Simulation summary

We ran r2SCAN+rVV10 on hexagonal sodium bismuthide(0001) [P6$_3$/mmc] (Na termination above NaBi) and found that its isotropic part of the surface stress tensor (positive for tension) is 0.4 N/m.
We ran r2SCAN+rVV10 with HSE06 band edges on F on S's site in 3R-WS2 [R3m] (site 3a at 0 0 0.42) and found that its zero-phonon line (ZPL) for electron capture at q = +1 is 0.82 eV, its reorganisation energy λ for electron capture by a centre of charge +1 is 0.35 eV, its ⟨ħω⟩ (e⁻ capture, initial q = +1) is 23 meV, its lower bound on the Huang–Rhys factor S for electron capture in charge state +1 is 15.5, its classical energy barrier to non-radiative electron capture by the defect in charge state +1 is 0.15 eV and its PL band maximum ħω_max for radiative capture of a CBM electron in charge state +1 is 0.46 eV.